Simulation summary

crystal, symmetry, functional, result
Tl2TeS4, No. 87, DFT (r2SCAN), highest zone-centre vibration of the computed cell 317.7 cm⁻¹
ordered Cd0.25Hg0.75Se, No. 8, SevenNet-0+D3(BJ) (machine-learned potential), highest zone-centre vibration of the computed cell 173.6 cm⁻¹; energy of mixing from CdSe and HgSe in the P63mc structure 5.171 meV/atom
Mg2CdHgZn2Te6, P2, hybrid DFT (HSE06), highest zone-centre vibration of the computed cell 266.1 cm⁻¹; energy of mixing from MgCdZnTe3 and MgHgZnTe3 in the P2 structure 0.014 meV/atom
Ba2La2Cu2S4TeSe, No. 38, DFT (r2SCAN), highest zone-centre vibration of the computed cell 264.9 cm⁻¹
AlSiS, No. 12, rVV10, highest zone-centre vibration of the computed cell 505.8 cm⁻¹
AlO, No. 139, DFT (PBEsol), highest zone-centre vibration of the computed cell 716.1 cm⁻¹
WNb, No. 11, SevenNet-l3i5 (machine-learned potential), highest zone-centre vibration of the computed cell 222.5 cm⁻¹
CaZrGe2O7, No. 5, rigid-ion Morse (force field), highest zone-centre vibration of the computed cell 975.9 cm⁻¹
Cs4Na4Po3Te, No. 107, hybrid DFT (HSE06), highest zone-centre vibration of the computed cell 168.8 cm⁻¹; energy of mixing from CsNaPo and CsNaTe in the P4/nmm structure 1.048 meV/atom